First-principles data

When Sr$_\text{i}$ in monoclinic strontium orthogermanate [#14] is calculated with r2SCAN with HSE06 band edges (remark: further charges may be stable), the transition level ε(+2/0) measured from the VBM is 3.98 eV and the transition level ε(+2/0) measured down from the CBM is 1.54 eV.

We ran B3LYP on monoclinic TlGaSe2 [C2/c] (on the r2SCAN+rVV10 structure) (remark: it relaxed far from the starting structure) and found that its theoretical smallest direct band-gap energy E$_{g}$,dir is 2.33 eV.